We ran r2SCAN+rVV10 on cubic vanadium nitride (100)/cubic zirconium nitride (100) and found that its work of separation per unit area is 1.79 J m⁻², its shortest interatomic distance across the interface is 2.39 angstrom and its contact potential is 1.58 eV.

When Na2NiSi4O10 (No. 2) is calculated with hybrid DFT (HSE06), the magnitude of the largest Ni magnetic moment within atomic spheres is 1.72 μB.

When KAuCl2 (No. 166) is calculated with PBEsol+D3(BJ) (remark: doubtful: it relaxed to a cell whose proportions differ from the given one's by over 8%), the min. optical phonon freq. at Γ (imag. as negative) is 74.87 1/cm.

When the Sc7Al3(100) surface (No. 71) is calculated with DFT (PBEsol), the workfunction is 3.65 eV.

When BaRhCuSb2 (No. 129) is calculated with DFT (r2SCAN), the Fermi-level density of states is 0.45 per eV per atom.

When K2Li2HfTe4 (C2/m) is calculated with HISS, the bulk modulus B0 is 26 GPa.

We ran r2SCAN+rVV10 on SrPb2Br6 (No. 166) and found that its calculated density is 5.097 g/cc, its ⟨dNN⟩ is 3.045 angstrom, its unit-cell parameter a is 4.469 angstrom, its c lattice constant is 55.47 angstrom and its average of the 6 shortest interatomic distances from the Sr site is 3.034 angstrom.

We ran DFT (r2SCAN) on Cs2RaAm2O7 (No. 139) and found that its effective mass of electrons in the (001) plane is 2.6 m₀.